First-principles data

DFT (r2SCAN) predicts that a (010)-oriented surface of V$_3$RbO$_8$ [P2$_1$/m] (terminated by O (out of VO) over V (out of VO), O, O, RbVO$_2$, O, O and VO) has a direction-averaged surface stress (tensile positive) of -0.4 N/m.

hybrid DFT (HSE06) gives Cu$_8$Se$_3$O [F-43m] a formation enthalpy of -0.15 eV/atom.